Computed values

Q: What does r2SCAN give for the 155Gd Mössbauer spectrum of GdCu(SeO3)2Cl (space group P-1)?
A: The average Mössbauer isomer shift (IS) referenced to a source in a matrix of SmPd₃ is 0.59 mm/s.